## AlMn [Pmma]
r²SCAN results
energy above hull: 11 meV/atom
cohesive energy: 3.72 eV/atom
states at Fermi level: 0.40 per eV per atom
unenhanced Sommerfeld coefficient: 1.86 mJ/(mol K²)
density: 4.87 g/cm³
experimental value: AlMn (τ (L1_0), P4/mmm): density = 5.2 g/cm³

## Au5AgMg2 [Pbam]
r²SCAN results
energy above hull: 16 meV/atom
cohesive energy: 3.29 eV/atom
states at Fermi level: 0.28 per eV per atom
unenhanced Sommerfeld coefficient: 5.20 mJ/(mol K²)
density: 13.69 g/cm³
formation energy with spin-orbit coupling: -0.377 eV/atom